Calculated properties

Task: estimate the r2SCAN+rVV10 result for Cd3SiO5 (cadmium oxyorthosilicate) (space group P4/nmm, No. 129).
Answer: net magnetic moment 0.00 μB per formula unit

Q: What does r2SCAN meta-GGA give for CrLiN2 (space group Pna21, No. 33)?
A: The net magnetic moment is 1.0 μB per formula unit.

Q: What does r2SCAN+D4 give for ZnC4N2H14Br4 (space group P21/c, No. 14)?
A: The net magnetic moment is 0.00 μB per formula unit.

Q: What does r2SCAN meta-GGA give for Lu2FeIr5B2 (space group P4/mbm)?
A: The net magnetic moment is 4.5 μB per formula unit.

Task: estimate the r2SCAN+rVV10 result for Cs2TlRhF6 (space group Fm-3m).
Answer: net magnetic moment 0.00 μB per formula unit

Q: What does r2SCAN meta-GGA give for FeNi3 (space group Pmmn, No. 59)?
A: The net magnetic moment is 5.06 μB per formula unit.

Q: What does HSEsol give for Be16Zn16OTe31 (space group Imm2, No. 44)?
A: The net magnetic moment is 0.00 μB per formula unit.

Task: estimate the r2SCAN+U result for Fe4NiLi3O8 (space group C2/m, No. 12).
Answer: net magnetic moment 11.00 μB per formula unit

Task: estimate the r2SCAN meta-GGA result for RbAgSnBi2 (space group I-4m2).
Answer: net magnetic moment 0.00 μB per formula unit

Task: estimate the LAK result for L12 Mn3Ir (space group Pm-3m) (remark: in its own antiferromagnetic order).
Answer: net magnetic moment 0.00 μB per formula unit

Q: What does r2SCAN meta-GGA give for TaRb2IBr6 (space group Fd-3m, No. 227)?
A: The net magnetic moment is 0.00 μB per formula unit.

Task: estimate the r2SCAN+U result for Ga2ScCu3O6 (space group P-3m1, No. 164).
Answer: net magnetic moment 0.00 μB per formula unit

Q: What does HSE06+D3(BJ) give for TiVSe3Te (space group Pm, No. 6) (remark: another spin order may be lower)?
A: The net magnetic moment is 1.57 μB per formula unit.

Q: What does r2SCAN+rVV10 give for L11 CuPt (space group R-3m, No. 166)?
A: The net magnetic moment is 0.00 μB per formula unit.

Q: What does r2SCAN+U give for Ni3CuO4 (space group I4/mmm, No. 139) (remark: the magnetic order is undecided)?
A: The net magnetic moment is 0.00 μB per formula unit.

Task: estimate the r2SCANh result for Sr3Sc4O9 (space group R3).
Answer: net magnetic moment 0.00 μB per formula unit